Computed values

Formula & Space group & Theory & Unit cell volume (24 atoms) [Å³] \\
\hline
PdNi$_2$ & No. 141 & DFT-r2SCAN & 291.6 \\